Within HISS, NiPd₂CuSn₄ (#12) is found to have a cell volume (16 atoms) of 299.6 Å³ and a volume per atom of 18.73 Å³.